{"compound": "Na2C2O4 (disodium oxalate)", "space_group": "P2_1/c, No. 14", "method": "r²SCAN+rVV10", "remark": "with a line 88% as strong at 128 cm⁻¹", "frequency of the most intense Raman mode in the 120–400 cm⁻¹ range [cm^-1]": 147}
{"compound": "Sn5Si3", "space_group": "P-43m", "method": "SOGGA", "arithmetic mean of the Voigt and Reuss shear moduli [GPa]": 31.60, "isotropic Young's modulus in the Voigt–Reuss–Hill (VRH) scheme [GPa]": 80.06, "elastic constant C11 [GPa]": 87.83, "elastic constant C12 [GPa]": 41.94, "elastic constant C44 [GPa]": 39.16, "Poisson's ratio νH in the Hill approximation": 0.267}
{"compound": "Fr8I3Br4", "space_group": "C2/m", "method": "r²SCAN+rVV10", "DOS at EF [per eV per atom]": 0.089}
{"compound": "In2Te3 (diindium tritelluride)", "space_group": "Imm2, No. 44", "method": "r²SCAN + spin-orbit coupling", "remark": "The undoped crystal's own electrons and holes change the coefficient by 10 μV/K or more up to 10¹⁸ per cm³ at 600 K and up to 10¹⁹ at 900 K, and the second set's often at heavier doping and lower temperature too. Those values, of which some even have their sign reversed, hang on the gap, and on giving electrons and holes the same relaxation time. r2SCAN usually makes a gap too narrow. HSE06 gives these bands a gap of 0.86 eV", "Seebeck coefficient along a at zero doping and T = 300 K [μV/K]": -235, "Seebeck coefficient along a at zero doping and T = 600 K [μV/K]": -106, "Seebeck coefficient along a at zero doping and T = 900 K [μV/K]": -68, "Sb (undoped, 300 K) [μV/K]": -981, "Sb (undoped, 600 K) [μV/K]": -570, "Sb (undoped, 900 K) [μV/K]": -504}
{"compound": "Zr2TiN4", "space_group": "Pnma", "method": "DFT-HSE06", "ion-clamped dielectric constant": 9.53, "lowest optical phonon frequency at Γ [cm^-1]": -93, "top of the phonon spectrum at Γ with the LO–TO correction applied [cm^-1]": 840}
{"compound": "Mg2SiO4", "space_group": "Cmc21", "system": "interstitial H", "method": "DFT-HSE06", "(+/−) defect level above the top of the valence band [eV]": 4.41, "(+/−) defect level below the bottom of the conduction band [eV]": 2.33}
{"compound": "Mg2Ni3Sn3", "space_group": "P6_3/mcm, No. 193", "method": "DFT-r2SCAN", "3d orbital population per Ni atom (occupied states)": 9.0, "occupied Ni 3d band center relative to the Fermi level [eV]": -1.96, "5s orbital population per Sn atom (occupied states)": 1.6, "occupied Sn 5s band center relative to the Fermi level [eV]": -7.69, "5p orbital population per Sn atom (occupied states)": 3.1, "occupied Sn 5p band center relative to the Fermi level [eV]": -3.48}
{"compound": "Y3Zn", "space_group": "P4/mmm, No. 123", "method": "DFT-r2SCAN", "G [GPa]": 27.0, "modulus of elasticity [GPa]": 67.6, "Poisson's ratio (μ)": 0.25, "mass per unit volume [g/cm³]": 4.88, "incompressibility K [GPa]": 44.9, "universal anisotropy": 0.16}
{"compound": "AuBi2GdO6", "space_group": "P2/m, No. 10", "system": "temperature: 300 K", "method": "DFT-r2SCAN", "intragrain lattice thermal conductivity along a for a grain size of 100 nm [W m⁻¹ K⁻¹]": 3.4, "lattice thermal conductivity κL of an individual 100 nm crystallite along the b axis [W m⁻¹ K⁻¹]": 3.8, "κL along c in a single 100 nm grain [W m⁻¹ K⁻¹]": 3.7}
{"compound": "BiCd2Cs2P", "space_group": "P4mm, No. 99", "method": "OFR2", "remark": "doubtful: it includes the strain energy of another functional's geometry", "formation energy from the elements [eV per atom]": -0.37}
{"compound": "B2EuHfO6", "space_group": "R-3, No. 148", "method": "r²SCAN shifted to the HSE06 gap", "RI at 589 nm (polarization ⊥ c)": 1.84, "RI at 589 nm (along c)": 1.80}
{"compound": "Pb2CdO2Cl2", "space_group": "C2/m", "system": "electrons", "method": "HSE06 + spin-orbit coupling", "Seebeck coefficient S at T = 600 K and doping concentration 1e+18 cm⁻³ [μV/K]": -567, "Seebeck coefficient S at T = 600 K and doping concentration 1e+19 cm⁻³ [μV/K]": -370, "Seebeck coefficient S at T = 600 K and doping concentration 1e+20 cm⁻³ [μV/K]": -182, "Seebeck coefficient S at T = 600 K and doping concentration 1e+21 cm⁻³ [μV/K]": -44}
{"compound": "NaEu(SO4)2", "space_group": "P21/m", "method": "DFT-HSE06", "calculated direct gap Eg^dir [eV]": 2.61}
{"compound": "BIn2PSb2", "space_group": "I-4m2, No. 119", "method": "PET-OMAD-S (machine-learned potential)", "mean atomic volume [Å3/atom]": 25.4}
{"compound": "BaLaNO", "space_group": "Pca2_1, No. 29", "method": "DFT-r2SCAN", "remark": "signs depend on the cell's orientation", "linear electro-optic coefficient r33 [pm/V]": 8.26, "linear electro-optic coefficient r13 [pm/V]": -8.05, "linear electro-optic coefficient r23 [pm/V]": -5.53, "linear electro-optic coefficient r51 [pm/V]": -4.80, "linear electro-optic coefficient r42 [pm/V]": -3.08}
{"compound": "Ta2Se(001) [P4/nmm]/Rb2CaH4(001) [I4/mmm]", "method": "r²SCAN+rVV10", "minimum interfacial distance [angstrom]": 3.23, "interface dipole (ID) [eV]": 0.62}
{"compound": "Bi3CsS5", "space_group": "Pnma, No. 62", "method": "r²SCAN+rVV10", "average volume of cesium atoms by Bader partitioning [Å³]": 38.1, "average volume of bismuth atoms by Bader partitioning [Å³]": 22.4, "average volume of sulfur atoms by Bader partitioning [Å³]": 30.7}
{"compound": "monolayer PtSe2 on Re(10-10)", "method": "r²SCAN+rVV10 with HSE06 band edges", "remark": "the sheet didn't stay whole; this method failed a lab check: a barrier's change between two contacts, against spectra", "electron Schottky barrier [eV]": 1.89, "hole Schottky barrier [eV]": -0.144}
{"compound": "AlVO4 (aluminum orthovanadate)", "space_group": "P-1, No. 2", "method": "DFT-r2SCAN", "one-dimensional r.m.s. amplitude of vibration of aluminum atoms at 298 K [angstrom]": 0.067, "one-dimensional r.m.s. amplitude of vibration of vanadium atoms at 298 K [angstrom]": 0.062, "one-dimensional r.m.s. amplitude of vibration of oxygen atoms at 298 K [angstrom]": 0.087}
{"compound": "IrLa2Ni3Si4", "space_group": "P-4m2, No. 115", "method": "DFT-r2SCAN", "plasma energy [eV]": 3.08, "Fermi velocity vF (rms) [×10⁵ m/s]": 3.56, "bulk resistivity × electron mean free path [×10⁻¹⁶ Ω m²]": 20.3, "smallest principal plasma frequency [eV]": 2.02, "ħω_p (max) [eV]": 3.49, "product of resistivity and electron mean free path along the most favourable axis [×10⁻¹⁶ Ω m²]": 16.3}
{"compound": "Cu6S8TaV", "space_group": "P-4m2, No. 115", "method": "DFT-r2SCAN", "G [GPa]": 27.4, "modulus of elasticity [GPa]": 68.2, "Poisson's ratio (μ)": 0.24, "mass per unit volume [g/cm³]": 4.50, "incompressibility K [GPa]": 44.4, "universal anisotropy": 0.57}
{"compound": "RhRu5", "space_group": "Cm, No. 8", "method": "DFT-r2SCAN", "interband imaginary permittivity ε″ at 3 eV": 34, "interband imaginary permittivity ε″ at 5 eV": 8.0}
{"compound": "Ni2PtSc", "space_group": "P4/mmm, No. 123", "system": "under 10 GPa pressure", "method": "DFT (LDA)", "calculated band-gap energy [eV]": 0.00}
{"compound": "CdZnAsI", "space_group": "R3m", "method": "r²SCAN+rVV10", "energy above hull (E_hull) [meV atom⁻¹]": 49, "atomisation energy per atom [eV per atom]": 2.22, "mass per unit volume [g/cm³]": 5.47, "DFT+SOC formation energy [eV per atom]": -0.329}